{"formula": "NaVO(PO4) (sodium vanadium oxyphosphate)", "sg": "Pnma", "xc": "r2SCAN+U shifted to the HSE06 gap", "threshold energy for direct absorption of 1 per micrometer [eV]": 3.55, "calculated onset–gap separation (E_onset − E_gap) [eV]": 0.20, "threshold energy for direct absorption of 10 per micrometer [eV]": 4.71, "direct optical absorption coefficient α at λ = 589 nm [per μm]": 0.00, "limiting efficiency of a 0.5-micrometre-thick solar cell based on the direct absorption spectrum [%]": 1.0}
{"formula": "PdPt2Ni8", "sg": "C2/m", "xc": "DFT-HSE06", "net spin moment [μ_B/atom]": 0.75}
{"formula": "CaTiPt2Ga", "sg": "I-4m2", "xc": "HISS", "remark": "without LO-TO splitting", "highest Γ-point phonon frequency [cm⁻¹]": 259}
{"formula": "AgBSe2", "sg": "C2/c", "xc": "vdW-DF3-opt1", "mean atomic volume [Å³/atom]": 20.0}
{"formula": "Sm2GeO5", "sg": "P21/c", "xc": "DFT-r2SCAN", "mean atomic volume [Å³/atom]": 13.9}
{"formula": "polar Dion–Jacobson phase CsNdNb2O7", "xc": "r2SCAN shifted to the HSE06 gap", "remark": "4f levels left out", "threshold energy for direct absorption of 1 per micrometer [eV]": 4.24, "calculated onset–gap separation (E_onset − E_gap) [eV]": 0.17, "threshold energy for direct absorption of 10 per micrometer [eV]": 5.23, "direct optical absorption coefficient α at λ = 589 nm [per μm]": 0.00, "limiting efficiency of a 0.5-micrometre-thick solar cell based on the direct absorption spectrum [%]": 0.0}
{"formula": "PbZrO3 (lead zirconium oxide)", "sg": "R-3", "xc": "r2SCAN and r2SCAN+rVV10", "ε∞": 4.84, "lattice contribution to the permittivity ε_latt": 13.3, "refractive index": 2.20, "birefringence δ": 0.110, "normal-incidence reflectivity from ε∞": 0.141, "clamped-ion polarisability [Å³ per formula unit]": 11.0, "experimental value": "PbZrO3 (Pbam): electronic permittivity = 4.8, refractive index = 2.2 (at 589 nm, greatest principal value)"}
{"formula": "Ni3P2", "sg": "P-4m2", "case": "+3% uniaxial strain along [100], other dimensions held", "xc": "DFT-HSE06", "density of states within about 0.2 eV of the Fermi energy [states/eV per atom]": 0.434, "energy difference ΔE with respect to the unstrained lattice [meV atom⁻¹]": 6.386, "uniaxial stress (tension positive) [GPa]": 5.667}
{"formula": "Cu2PdTe4", "sg": "Imma", "xc": "DFT-HSE06", "calculated E_gap [eV]": 0.00}
{"formula": "Cs2KMoF6", "sg": "Fm-3m", "xc": "DFT-PBEsol", "lowest optical-branch frequency at the BZ center (negative for an imaginary mode) [cm⁻¹]": 21.94}
{"formula": "Co2MnS4", "sg": "Fd-3m", "xc": "DFT-r2SCAN", "average spin moment per Mn atom including induced moments [Bohr magnetons]": 4.87}
{"formula": "YRhZn4", "sg": "F-43m", "xc": "r2SCAN + spin-orbit coupling", "SOC-corrected r2SCAN band gap [eV]": 0.40}
{"formula": "P6/mmm YB2(11-20) on P4/nmm BiOF(001)", "xc": "r2SCAN+rVV10", "shortest interatomic distance across the interface [Å]": 2.19}
{"formula": "Rb2Mg3HgF12", "sg": "R-3m", "xc": "r2SCAN shifted to the HSE06 gap", "zero-frequency electronic refractive index": 1.79, "ε∞": 3.22, "refractive index at 589 nm": 2.37, "birefringence in the long-wavelength limit": 0.051, "birefringence at 589 nm": 0.199, "threshold energy for direct absorption of 1 per micrometer [eV]": 1.69}
{"formula": "Sr2BiRuO6", "sg": "P21/c", "xc": "DFT-r2SCAN", "calculated minimum direct band gap [eV]": 0.77, "calculated band gap with SOC [eV]": 0.53}
{"formula": "Nb2IrPt5", "sg": "I4/mmm", "case": "-2% [100] uniaxial strain", "xc": "DFT-r2SCAN", "lattice parameter c [Å]": 8.090, "D_calc [g/cm^3]": 18.23, "average nearest-neighbor distance ⟨dNN⟩ [Å]": 2.728, "shortest center-to-vertex distance in the Ir coordination polyhedron [Å]": 2.728, "longest Ir–X distance (X = first-shell neighbor) [Å]": 2.811, "strain averaged over the two transverse directions [%]": 0.626}
{"formula": "rutile manganese(IV) oxide", "xc": "r2SCAN+U and HSE06", "low-frequency dielectric constant": 21.9, "experimental value": "static permittivity = 12.8 (pyrolusite, at 1 MHz)"}
{"formula": "MoFe2B4", "sg": "Immm", "xc": "DFT-r2SCAN", "bulk modulus B [GPa]": 261}
{"formula": "amorphous SiO2-ZrO2 (molar ratio 78:22)", "xc": "r2SCAN+rVV10", "remark": "a learned potential made the glass; this method failed its lab check; its conductivities tend to be low", "harmonic (Allen-Feldman) thermal conductivity at 100 K [W m-1 K-1]": 0.397, "harmonic (Allen-Feldman) thermal conductivity at 150 K [W m-1 K-1]": 0.535, "harmonic (Allen-Feldman) thermal conductivity at 200 K [W m-1 K-1]": 0.630, "harmonic (Allen-Feldman) thermal conductivity at 250 K [W m-1 K-1]": 0.698, "harmonic (Allen-Feldman) thermal conductivity at 400 K [W m-1 K-1]": 0.824, "harmonic (Allen-Feldman) thermal conductivity at 500 K [W m-1 K-1]": 0.871}
{"formula": "TiCu2Ge", "sg": "P4/mmm", "case": "Si_Ge defect, 12.5% Si doping", "xc": "DFT-r2SCAN", "a-axis length [Å]": 3.683, "lattice parameter c [Å]": 3.989, "average nearest-neighbor distance at the 12-coordinate dopant site [Å]": 2.650, "change in average atomic volume [%]": -0.535}
{"formula": "GaSnMoO6", "sg": "P42nm", "xc": "DFT-HSE06", "calculated minimum direct band gap [eV]": 2.36}
{"formula": "amorphous Ga39Sn39Zn22 oxide", "xc": "r2SCAN+rVV10", "remark": "a learned potential made the glass", "harmonic lattice specific heat CV at 100 K [J g⁻¹ K⁻¹]": 0.183, "harmonic lattice specific heat CV at 150 K [J g⁻¹ K⁻¹]": 0.271, "harmonic lattice specific heat CV at 200 K [J g⁻¹ K⁻¹]": 0.341, "harmonic lattice specific heat CV at 250 K [J g⁻¹ K⁻¹]": 0.393, "harmonic lattice specific heat CV at 300 K [J g⁻¹ K⁻¹]": 0.431, "harmonic lattice specific heat CV at 400 K [J g⁻¹ K⁻¹]": 0.480}
{"formula": "Sr4Zr3O10", "sg": "I4/mmm", "case": "+1% [100] uniaxial strain", "xc": "SCAN", "orientationally averaged effective hole mass (harmonic average) [mₑ]": 1.403}
{"formula": "Li2CeUF8", "sg": "I-4", "xc": "r2SCAN+U shifted to the HSE06 gap", "calculated onset–gap separation (E_onset − E_gap) [eV]": 0.00, "threshold energy for direct absorption of 10 per micrometer [eV]": 2.65, "direct optical absorption coefficient α at λ = 589 nm [per μm]": 0.00, "limiting efficiency of a 0.5-micrometre-thick solar cell based on the direct absorption spectrum [%]": 4.7}
{"formula": "MoBO3", "sg": "P63/m", "xc": "r2SCAN+U", "shear modulus G [GPa]": 37, "elastic modulus (E) [GPa]": 93}
{"formula": "SrPbHf2S6", "sg": "Imm2", "xc": "MACE-MPA-0 (machine-learned potential)", "maximum zone-centre vibrational frequency of the computational cell [cm⁻¹]": 400.5}
{"formula": "Sb5Se", "sg": "Imm2", "xc": "r2SCAN+rVV10", "mean atomic volume [Å³/atom]": 29.0}
{"formula": "InGa5As6", "sg": "P31m", "xc": "DFT-PBEsol", "bulk modulus B [GPa]": 67}
{"formula": "(111)-oriented CePt4In surface", "sg": "F-43m", "case": "terminated by half a plane of In, with Pt beneath and, on the other side, terminated by half a plane of In, with 3 Pt beneath", "xc": "DFT-r2SCAN", "avg. surface energy γs [J/m²]": 1.44, "average tensile surface stress (τ11 + τ22)/2 [N/m]": 1.8}
{"formula": "NiPd2Bi4", "sg": "C2/m", "xc": "DFT-r2SCAN", "CIELAB lightness L*": 86, "CIELAB red-green coordinate a*": 0.00, "CIE b*": 3, "metric chroma C*ab": 3}
{"formula": "FeB-type ZrGe(110)/rhombohedral Ni3S2(01-12) interface", "xc": "r2SCAN+rVV10", "work per unit area to separate the interface into two free surfaces [J/m²]": 2.71, "shortest interatomic distance across the interface [Å]": 2.26, "Φ(ZrGe) − Φ(Ni3S2) [eV]": -0.949}
{"formula": "Sc2Si5Sb3", "sg": "R-3m", "xc": "r2SCAN+rVV10", "mean atomic volume [Å³/atom]": 21.2}